Calculated properties

formula & space group & case & method & remark & result \\
\hline
SrPdP2O7 & Imma & electrons & r2SCAN+SOC & The undoped crystal's own electrons and holes change the coefficient by 10 μV/K or more up to 10¹⁸ per cm³ at 600 K and up to 10²⁰ at 900 K, and the second set's often at heavier doping and lower temperature too. Those values, of which some even have their sign reversed, hang on the gap, and on giving electrons and holes the same relaxation time. r2SCAN usually makes a gap too narrow. HSE06 gives these bands a gap of 2.55 eV; The electrons are so heavy that they may hop rather than move in bands, which the calculation assumes & thermoelectric power (TEP) at 300 K with doping of 1e+18 per cubic centimetre -691 μV K⁻¹; thermoelectric power (TEP) at 300 K with doping of 1e+19 per cubic centimetre -493 μV K⁻¹; thermoelectric power (TEP) at 300 K with doping of 1e+20 per cubic centimetre -295 μV K⁻¹; thermoelectric power (TEP) at 300 K with doping of 1e+21 per cubic centimetre -105 μV K⁻¹ \\
cubic AlN & F-43m, No. 216 & free holes & r2SCAN+SOC & - & thermoelectric power (TEP) at 300 K with doping of 1e+18 per cubic centimetre 742 μV K⁻¹; thermoelectric power (TEP) at 300 K with doping of 1e+19 per cubic centimetre 543 μV K⁻¹; thermoelectric power (TEP) at 300 K with doping of 1e+20 per cubic centimetre 346 μV K⁻¹; thermoelectric power (TEP) at 300 K with doping of 1e+21 per cubic centimetre 156 μV K⁻¹ \\
SnTiGeO$_{6}$ & P-31c, No. 163 & free carriers (electrons) & r2SCAN+SOC & - & thermoelectric power (TEP) at 300 K with doping of 1e+18 per cubic centimetre -556 μV K⁻¹; thermoelectric power (TEP) at 300 K with doping of 1e+19 per cubic centimetre -359 μV K⁻¹; thermoelectric power (TEP) at 300 K with doping of 1e+20 per cubic centimetre -174 μV K⁻¹; thermoelectric power (TEP) at 300 K with doping of 1e+21 per cubic centimetre -54 μV K⁻¹ \\
LaSr$_{2}$SbO$_{6}$ & P2$_{1}$/c, No. 14 & free holes & HSE06+SOC & - & thermoelectric power (TEP) at 300 K with doping of 1e+18 per cubic centimetre 710 μV K⁻¹; thermoelectric power (TEP) at 300 K with doping of 1e+19 per cubic centimetre 512 μV K⁻¹; thermoelectric power (TEP) at 300 K with doping of 1e+20 per cubic centimetre 316 μV K⁻¹; thermoelectric power (TEP) at 300 K with doping of 1e+21 per cubic centimetre 132 μV K⁻¹ \\
InMg$_{2}$AgTe$_{4}$ & I-42m, No. 121 & free carriers (electrons) & r2SCAN+SOC & - & thermoelectric power (TEP) at 300 K with doping of 1e+18 per cubic centimetre -267 μV K⁻¹; thermoelectric power (TEP) at 300 K with doping of 1e+19 per cubic centimetre -108 μV K⁻¹; thermoelectric power (TEP) at 300 K with doping of 1e+20 per cubic centimetre -67 μV K⁻¹; thermoelectric power (TEP) at 300 K with doping of 1e+21 per cubic centimetre -30 μV K⁻¹ \\
α-CaB$_{2}$H$_{8}$ & Fddd, No. 70 & free holes & r2SCAN+SOC & - & thermoelectric power (TEP) at 300 K with doping of 1e+18 per cubic centimetre 610 μV K⁻¹; thermoelectric power (TEP) at 300 K with doping of 1e+19 per cubic centimetre 415 μV K⁻¹; thermoelectric power (TEP) at 300 K with doping of 1e+20 per cubic centimetre 235 μV K⁻¹; thermoelectric power (TEP) at 300 K with doping of 1e+21 per cubic centimetre 94 μV K⁻¹ \\
Zr$_{3}$Sr$_{2}$O$_{8}$ & C2/m, No. 12 & free holes & r2SCAN+SOC & - & thermoelectric power (TEP) at 300 K with doping of 1e+18 per cubic centimetre 685 μV K⁻¹; thermoelectric power (TEP) at 300 K with doping of 1e+19 per cubic centimetre 487 μV K⁻¹; thermoelectric power (TEP) at 300 K with doping of 1e+20 per cubic centimetre 292 μV K⁻¹; thermoelectric power (TEP) at 300 K with doping of 1e+21 per cubic centimetre 122 μV K⁻¹ \\
InSiTe$_{3}$ & P-31m, No. 162 & free carriers (electrons) & r2SCAN+SOC & The undoped crystal's own electrons and holes change the coefficient by 10 μV/K or more up to 10¹⁸ per cm³ at 600 K and up to 10¹⁹ at 900 K, and the second set's often at heavier doping and lower temperature too. Those values hang on the gap, and on giving electrons and holes the same relaxation time. r2SCAN usually makes a gap too narrow. HSE06 gives these bands a gap of 0.81 eV & thermoelectric power (TEP) at 300 K with doping of 1e+18 per cubic centimetre -477 μV K⁻¹; thermoelectric power (TEP) at 300 K with doping of 1e+19 per cubic centimetre -281 μV K⁻¹; thermoelectric power (TEP) at 300 K with doping of 1e+20 per cubic centimetre -109 μV K⁻¹; thermoelectric power (TEP) at 300 K with doping of 1e+21 per cubic centimetre -31 μV K⁻¹ \\
SrTe$_{2}$ & I4/mcm, No. 140 & free holes & HSE06+SOC & - & thermoelectric power (TEP) at 300 K with doping of 1e+18 per cubic centimetre 390 μV K⁻¹; thermoelectric power (TEP) at 300 K with doping of 1e+19 per cubic centimetre 201 μV K⁻¹; thermoelectric power (TEP) at 300 K with doping of 1e+20 per cubic centimetre 64 μV K⁻¹ \\
ZnGeF$_{6}$ & R-3, No. 148 & free holes & HSE06+SOC & The holes are so heavy that they may hop rather than move in bands, which the calculation assumes & thermoelectric power (TEP) at 300 K with doping of 1e+18 per cubic centimetre 847 μV K⁻¹; thermoelectric power (TEP) at 300 K with doping of 1e+19 per cubic centimetre 649 μV K⁻¹; thermoelectric power (TEP) at 300 K with doping of 1e+20 per cubic centimetre 451 μV K⁻¹; thermoelectric power (TEP) at 300 K with doping of 1e+21 per cubic centimetre 257 μV K⁻¹ \\
KYO2 & R-3m & holes & r2SCAN+SOC & - & thermoelectric power (TEP) at 300 K with doping of 1e+18 per cubic centimetre 725 μV K⁻¹; thermoelectric power (TEP) at 300 K with doping of 1e+19 per cubic centimetre 528 μV K⁻¹; thermoelectric power (TEP) at 300 K with doping of 1e+20 per cubic centimetre 341 μV K⁻¹; thermoelectric power (TEP) at 300 K with doping of 1e+21 per cubic centimetre 185 μV K⁻¹ \\
Ca$_{4}$P$_{6}$N$_{12}$S & I-43m, No. 217 & free carriers (electrons) & HSE06+SOC & - & thermoelectric power (TEP) at 300 K with doping of 1e+18 per cubic centimetre -413 μV K⁻¹; thermoelectric power (TEP) at 300 K with doping of 1e+19 per cubic centimetre -224 μV K⁻¹; thermoelectric power (TEP) at 300 K with doping of 1e+20 per cubic centimetre -71 μV K⁻¹ \\
CdC$_{2}$O$_{2}$N$_{2}$H$_{6}$I$_{2}$ & P-1, No. 2 & free holes & r2SCAN+SOC & - & thermoelectric power (TEP) at 300 K with doping of 1e+18 per cubic centimetre 647 μV K⁻¹; thermoelectric power (TEP) at 300 K with doping of 1e+19 per cubic centimetre 448 μV K⁻¹; thermoelectric power (TEP) at 300 K with doping of 1e+20 per cubic centimetre 249 μV K⁻¹; thermoelectric power (TEP) at 300 K with doping of 1e+21 per cubic centimetre 43 μV K⁻¹ \\
Pr$_{2}$NCl$_{3}$ & Ibam, No. 72 & free carriers (electrons) & r2SCAN+SOC & - & thermoelectric power (TEP) at 300 K with doping of 1e+18 per cubic centimetre -611 μV K⁻¹; thermoelectric power (TEP) at 300 K with doping of 1e+19 per cubic centimetre -413 μV K⁻¹; thermoelectric power (TEP) at 300 K with doping of 1e+20 per cubic centimetre -225 μV K⁻¹; thermoelectric power (TEP) at 300 K with doping of 1e+21 per cubic centimetre -79 μV K⁻¹ \\
CuSrTeF & P4/nmm, No. 129 & free holes & HSE06+SOC & - & thermoelectric power (TEP) at 300 K with doping of 1e+18 per cubic centimetre 485 μV K⁻¹; thermoelectric power (TEP) at 300 K with doping of 1e+19 per cubic centimetre 288 μV K⁻¹; thermoelectric power (TEP) at 300 K with doping of 1e+20 per cubic centimetre 105 μV K⁻¹; thermoelectric power (TEP) at 300 K with doping of 1e+21 per cubic centimetre 41 μV K⁻¹ \\
Cu2ZnSiSe3S & Cm & electrons & HSE06+SOC & - & thermoelectric power (TEP) at 300 K with doping of 1e+18 per cubic centimetre -272 μV K⁻¹; thermoelectric power (TEP) at 300 K with doping of 1e+19 per cubic centimetre -105 μV K⁻¹; thermoelectric power (TEP) at 300 K with doping of 1e+20 per cubic centimetre -44 μV K⁻¹ \\